Computed values

| Crystal | Symmetry | Method | Mean Bader effective charge Q$_{B}$ of Rh [e] | Mean Bader effective charge Q$_{B}$ of Pd [e] | Mean Bader effective charge Q$_{B}$ of Cu [e] |
|---|---|---|---|---|---|
| CuPd$_{6}$Rh | P4/mmm, no. 123 | r2SCAN | 0.15 | -0.07 | 0.28 |